DFT results

- Sc2Zr2FeRuCo2 (I4mm): AM05 cell volume V (16 atoms) 246.3 Å³